First-principles data

[r2SCAN + spin-orbit coupling] bismuth diselenide (BiSe₂) [C2/m, monoclinic], conduction electrons (remark: The undoped crystal's own electrons and holes change the coefficient by 10 μV/K or more up to 10¹⁹ per cm³ at 600 K and up to 10¹⁹ at 900 K, and the second set's often at heavier doping and lower temperature too. Those values hang on the gap, and on giving electrons and holes the same relaxation time. r2SCAN usually makes a gap too narrow. HSE06 gives these bands a gap of 0.45 eV): thermopower S with 1e+18 carriers/cm³ at 600 K = -136 μV K⁻¹, thermopower S with 1e+19 carriers/cm³ at 600 K = -216 μV K⁻¹, thermopower S with 1e+20 carriers/cm³ at 600 K = -105 μV K⁻¹